Computed values

| Formula | Space group | Functional | Interband ε_2 averaged over 800–2500 nm |
|---|---|---|---|
| PdAg6Au5 | C2/m | r²SCAN | 11 |